Simulation summary

gold indium telluride (AuIn₃Te₅) in R3, temperature: 300 by r²SCAN+rVV10 → phonon thermal conductivity along the c axis at room temperature from r2SCAN Boltzmann transport calculations 0.32 W/m-K